Simulation summary

compound, symmetry, theory, remark, electrical resistivity at 600 K from dynamical mean-field theory [μΩ·cm], Seebeck coefficient S at T = 600 K from dynamical mean-field theory [μV K⁻¹]
MnFe4Ga intermetallic, "P-1, No. 2", "r2SCAN+DMFT at 600 K with a fixed double counting, paramagnetic, with an assumed rate for phonons", -, 134, -6.1
vanadium nitride (V3N2), "R-3c, No. 167", "r2SCAN+DMFT at 600 K, paramagnetic, with an assumed rate for phonons", with mostly assumed scattering, 66, -3.6